Computed values

Task: estimate the r²SCAN result for Y2Zn7Ga in P-4m2.
Answer: volume-normalised absorption cross-section of a small spherical particle in water over 400–700 nm 19 μm²/μm³ and volume-normalised absorption cross-section of a small spherical particle in water over 700–1350 nm 5.3 μm²/μm³

Q: What does r²SCAN give for LaMg2PtSn in I4mm?
A: The volume-normalised absorption cross-section of a small spherical particle in water over 400–700 nm is 21 μm²/μm³ and the volume-normalised absorption cross-section of a small spherical particle in water over 700–1350 nm is 4.7 μm²/μm³.

Task: estimate the r²SCAN result for NiRh4ZnAl2 in P4/mmm.
Answer: volume-normalised absorption cross-section of a small spherical particle in water over 400–700 nm 15 μm²/μm³ and volume-normalised absorption cross-section of a small spherical particle in water over 700–1350 nm 4.3 μm²/μm³

Q: What does r2SCAN+rVV10 give for NiCo2Se6 in C2/m?
A: The volume-normalised absorption cross-section of a small spherical particle in water over 400–700 nm is 16 μm²/μm³ and the volume-normalised absorption cross-section of a small spherical particle in water over 700–1350 nm is 5.7 μm²/μm³.

Q: What does r²SCAN give for Mg3Ag4Ga in I4/mmm?
A: The volume-normalised absorption cross-section of a small spherical particle in water over 400–700 nm is 11 μm²/μm³ and the volume-normalised absorption cross-section of a small spherical particle in water over 700–1350 nm is 4.3 μm²/μm³.

Task: estimate the r²SCAN result for CaNiGaSi in R3m.
Answer: volume-normalised absorption cross-section of a small spherical particle in water over 400–700 nm 23 μm²/μm³ and volume-normalised absorption cross-section of a small spherical particle in water over 700–1350 nm 10 μm²/μm³

Task: estimate the r²SCAN result for Cu2GeO3 in Imm2.
Answer: volume-normalised absorption cross-section of a small spherical particle in water over 400–700 nm 5.6 μm²/μm³ and volume-normalised absorption cross-section of a small spherical particle in water over 700–1350 nm 2.3 μm²/μm³

Task: estimate the r²SCAN result for Sr2NiSi2 in C2/m.
Answer: volume-normalised absorption cross-section of a small spherical particle in water over 400–700 nm 21 μm²/μm³ and volume-normalised absorption cross-section of a small spherical particle in water over 700–1350 nm 9.4 μm²/μm³

Task: estimate the r²SCAN result for Ca2LaIr2 in Immm.
Answer: volume-normalised absorption cross-section of a small spherical particle in water over 400–700 nm 15 μm²/μm³ and volume-normalised absorption cross-section of a small spherical particle in water over 700–1350 nm 5.5 μm²/μm³

Task: estimate the r²SCAN result for NbPdAl2 in P4/mmm.
Answer: volume-normalised absorption cross-section of a small spherical particle in water over 400–700 nm 14 μm²/μm³ and volume-normalised absorption cross-section of a small spherical particle in water over 700–1350 nm 4.9 μm²/μm³

Q: What does r²SCAN give for Mg5AgGa6 in Immm?
A: The volume-normalised absorption cross-section of a small spherical particle in water over 400–700 nm is 8.2 μm²/μm³ and the volume-normalised absorption cross-section of a small spherical particle in water over 700–1350 nm is 2.3 μm²/μm³.

Q: What does r²SCAN give for ScPd2AgGa2 in P-3m1?
A: The volume-normalised absorption cross-section of a small spherical particle in water over 400–700 nm is 24 μm²/μm³ and the volume-normalised absorption cross-section of a small spherical particle in water over 700–1350 nm is 5.0 μm²/μm³.